{"formula": "β-Al1.5In0.5O3/β-Al0.75Ga1.25O3 heterostructure, (001) orientation, at the in-plane lattice constant of β-Ga2O3", "xc": "a dielectric-dependent hybrid with spin–orbit coupling", "remark": "this method failed a lab check: barrier for holes", "hole barrier from the first layer into the second [eV]": -0.196}
{"formula": "BaSn0.25Ti0.75O3/K0.5Na0.5TaO3 on K0.5Na0.5TaO3(001)", "xc": "a dielectric-dependent hybrid with spin–orbit coupling", "hole barrier from the first layer into the second [eV]": 0.123, "calculated first layer's gap [eV]": 3.54, "calculated second layer's gap [eV]": 3.95}